Crystal, Symmetry, Theory, K0 [GPa]
NiIrSe4, "C2/m, #12", r²SCAN+rVV10, 66
CsLaS2, "R-3m, #166", r²SCAN+rVV10, 42
Y5Sc3Se8, "R-3m, #166", r2SCAN, 85
Cs2Mg2PtTiSb2O12, "P2, #3", r2SCAN, 73